[r2SCAN] B1 Mo3 (space group P-31m, no. 162): magnetic moment = 0.00 μB per formula unit
[optB86b-vdW] Cl3 O2 Pb2 Tl1 (space group C2/m, no. 12): magnetic moment = 0.00 μB per formula unit